DFT results

Formula & Space group & Functional & Main component V$_{zz}$ of the EFG tensor at Sr [×10²¹ V/m²] & Electric field gradient asymmetry η at the strontium nucleus & Absolute value of the nuclear quadrupole coupling constant of strontium [MHz] & Maximum strontium nuclear quadrupole resonance (NQR) frequency [MHz] & Main component V$_{zz}$ of the EFG tensor at Po [×10²¹ V/m²] & Electric field gradient asymmetry η at the polonium nucleus \\
\hline
SrPoO$_3$·H$_2$O & P2$_1$/c & r²SCAN+rVV10 & 4.53 & 0.80 & 33.4 & 5.27 & -75.6 & 0.14 \\